First-principles data

Within PET-OMat-S+D3(BJ) (machine-learned potential), a free-standing 2D crystal of rhombohedral bismuth sulfide in R-3m (2 layers) is found to have a cleavage energy of 0.32 J/m². A free-standing 2D crystal of 3R-tantalum disulfide (3 layers) was studied in PBE+D3(BJ), where its cleavage energy equals 0.57 J/m². A free-standing 2D crystal of monoclinic BiSbTe3 in P2/m (1 layer) was studied in PBE+D3 (remark: doubtful: it includes the strain energy of another functional's geometry), where its cleavage energy equals 0.35 J/m². A free-standing 2D crystal of rhombohedral molybdenum disulfide (1 layer) was studied in optB88-vdW, where its cleavage energy equals 0.47 J/m².